Computed values

| Compound | Symmetry | System | Method | Remark | Result |
|---|---|---|---|---|---|
| InGaAl2P4 | P-42m | +2.4% uniaxial strain along [001] | r2SCAN meta-GGA | - | average strain perpendicular to the loading direction -0.749 % |
| Ni2Pd2Si | Cmmm | - | r2SCAN meta-GGA | - | density of electronic states g(E) within roughly 0.2 eV on either side of the Fermi level 0.639 states/eV per atom |
| Ba3MnRu2O9 | P-3m1 | - | r2SCAN+U | - | 1D u_rms(Ba) at 0 K 0.035 angstrom; 1D u_rms(Mn) at 0 K 0.043 angstrom; 1D u_rms(Ru) at 0 K 0.029 angstrom; 1D u_rms(O) at 0 K 0.059 angstrom |
| GaTe (gallium telluride) | R-3m | - | r2SCAN+rVV10 | - | mean Ga on-site force constant 133 N/m; mean Te on-site force constant 109 N/m |
| Y6AgTe5 | C2/m | - | r2SCAN+rVV10 | - | silver 4d occupation number per atom 9.6; DOS-weighted average of E − EF over occupied Ag 4d states -5.46 eV; yttrium 4d occupation number per atom 2.2; DOS-weighted average of E − EF over occupied Y 4d states -2.84 eV; tellurium 5s occupation number per atom 1.6; DOS-weighted average of E − EF over occupied Te 5s states -12.68 eV |
| MgMn3Te4 | P-4m2 | - | r2SCAN+rVV10 | - | density-of-states mass of conduction electrons 1.9 m0; NC (300 K) 6.4e+19 cm^-3; spacing of the two lowest conduction bands in the spin channel of the CBM 0.09 eV; hole effective mass 3.5 m0; hole DOS effective mass 6.7 m0; Nv at 300 K 4.4e+20 cm^-3 |
| Zr2ZnGe | P21/m | - | r2SCAN meta-GGA | - | principal EFG component Vzz at the Zn site 3.44 ×10²¹ V/m²; zinc electric field gradient (EFG) asymmetry parameter 0.56; absolute value of eQV_zz/h at the zinc nucleus 10.1 MHz; highest zero-field quadrupole resonance frequency of the Zn nuclei 2.88 MHz; principal EFG component Vzz at the Ge site -1.89 ×10²¹ V/m²; germanium electric field gradient (EFG) asymmetry parameter 0.76 |
| Li3TmSc2Se6 | C2/m | - | r2SCAN shifted to the HSE06 gap | - | long-wavelength refractive index 2.56; electronic dielectric constant 6.55; refractive index at a wavelength of 589 nm 2.78; double refraction at long wavelengths 0.153; birefringence Δn at 589 nm 0.235; direct-transition absorption onset at α = 1 × 10⁴ cm⁻¹ 3.04 eV |
| Ni2InBi3 | P42/mcm | - | GGA-PBEsol | - | density of electronic states g(E) within roughly 0.4 eV on either side of the Fermi level 0.554 states/eV per atom; shear modulus (VRH average) 22.10 GPa; Hill Young's modulus EH 60.93 GPa; c11 155.8 GPa; c12 47.37 GPa; c13 46.38 GPa |
| Pd3Au2Zn | Cmmm | - | r2SCAN meta-GGA | - | modulus of rigidity 41.7 GPa; elastic modulus (E) 115 GPa; lateral contraction ratio ν 0.38; ρ_calc 13.9 g/cm3; incompressibility K 162 GPa; elastic anisotropy index Aᵁ 5.8 |
| Na3YbAt6 | C2 | - | r2SCAN+rVV10 | One compound that might be among its lowest competing phases, Yb6At13 (structure by analogy, space group P-1, with 38 atoms in its primitive cell), went uncalculated, so the energy above the hull may be too low | formation energy relative to the convex hull 25 meV atom⁻¹ |
| Hf3Ir2Au3 | P-62m | neutral antisite hafnium on the iridium sublattice (Hf_Ir), 24-atom cell | MS1 | doubtful | density of electronic states g(E) within roughly 0.4 eV on either side of the Fermi level 0.558 states/eV per atom |
| Na2InVCl6 | P1 | - | r2SCAN+U+rVV10 | - | average volume of sodium atoms by Bader partitioning 9.2 Å^3; average volume of indium atoms by Bader partitioning 29.9 Å^3; average volume of vanadium atoms by Bader partitioning 9.5 Å^3; average volume of chlorine atoms by Bader partitioning 32.1 Å^3 |
| AlBAsSb | Pmm2 | - | GGA-PBEsol | - | min. optical phonon freq. at Γ (imag. as negative) 66.69 cm⁻¹ |
| BaFe2O(BO3)2 | R32 | - | r2SCAN+U | - | principal EFG component Vzz at the B site 2.63 ×10²¹ V/m²; boron electric field gradient (EFG) asymmetry parameter 0.00; absolute value of eQV_zz/h at the boron nucleus 2.58 MHz; highest zero-field quadrupole resonance frequency of the B nuclei 1.29 MHz |
| hexagonal BN(0001) on a rhombohedral RbSmS2(0001) substrate | - | - | r2SCAN+rVV10 | - | W_sep 0.20 J m⁻²; shortest interfacial contact distance 3.14 angstrom; interface dipole potential 0.49 eV |
| BaCaAl4 | P-3m1 | - | r2SCAN meta-GGA | - | bulk modulus B 50 GPa |
| La2Co2GeSi | P4mm | - | r2SCAN meta-GGA | metallic, and in good metals electrons carry most of the heat | B/G ratio 1.70; speed of longitudinal sound waves 3.89 km/s; vt 2.24 km/s; average speed of sound 2.48 km/s; Debye characteristic temperature 270 K; minimum lattice thermal conductivity 0.62 W/m-K |
| ZnBi2PbO6 | R3 | - | GW (G₀W₀@r2SCAN) | - | computed energy gap 2.34 eV |
| LiBa2B5O10 | P21/m | holes | HSE06 with spin–orbit coupling | - | Seebeck coefficient (1e+18 cm⁻³ doping, 900 K) 800 μV K⁻¹; Seebeck coefficient (1e+19 cm⁻³ doping, 900 K) 601 μV K⁻¹; Seebeck coefficient (1e+20 cm⁻³ doping, 900 K) 403 μV K⁻¹; Seebeck coefficient (1e+21 cm⁻³ doping, 900 K) 206 μV K⁻¹ |
| AuSO4 | Pbca | - | HSE06 hybrid DFT | - | computed energy gap 3.12 eV |
| SrCa5Zn4 | P4/mmm | - | r2SCAN meta-GGA | - | Sr 4d PDOS at EF (states/eV/Sr atom) 1.25; Ca 3d PDOS at EF (states/eV/Ca atom) 0.63; Zn 3d PDOS at EF (states/eV/Zn atom) 0.005 |
| Cs3Pa3ZrTe8 | R-3m | - | r2SCAN+rVV10 | - | N(EF) including spin-orbit coupling 0.84 per eV per atom |
| Li2PbNpCl8 | P-1 | - | r2SCAN+rVV10 | - | Nv at 300 K 8.4e+19 cm^-3; valence-band separation Ev1 − Ev2 within the VBM spin channel 0.13 eV; energy distance to the opposite-spin VBM 0.44 eV |
| CaLaIn | P63/mmc | - | r2SCAN meta-GGA | - | bulk modulus B 40 GPa |
| Mg2Zn3SSe4 | R3m | +1.5% biaxial strain in the (10-10) plane | GGA-PBEsol | - | computed energy gap 1.37 eV |
| KZnCrF6 | P-31c | - | r2SCAN+U | - | formation energy relative to the convex hull 3 meV atom⁻¹; ρ_calc 3.28 g/cm3 |
| C9H16BF4FeN5O3 | Cc | - | r2SCAN+rVV10 | - | iron 3d occupation number per atom 6.3; occupied Fe 3d band center relative to the valence band maximum -2.07 eV; boron 2p occupation number per atom 0.8; occupied B 2p band center relative to the valence band maximum -6.21 eV; carbon 2p occupation number per atom 3.0; occupied C 2p band center relative to the valence band maximum -4.40 eV |
| LuMnF7 | P21/m | - | r2SCAN+U | - | valence-band separation Ev1 − Ev2 within the VBM spin channel 0.01 eV |
| IrBiS | P213 | - | HSE06 hybrid DFT | - | computed energy gap 1.46 eV |
| Ge2Se3S | Cm | - | r2SCAN+rVV10 | - | absolute value of eQV_zz/h at the sulfur nucleus 28.4 MHz; highest zero-field quadrupole resonance frequency of the S nuclei 15.1 MHz |
| Ca2MgPd4Si3 | P-4m2 | - | r2SCAN meta-GGA | - | optical absorption per unit volume of a small spherical particle in water between 400 and 700 nm 34 μm²/μm³; optical absorption per unit volume of a small spherical particle in water between 700 and 1350 nm 5.4 μm²/μm³ |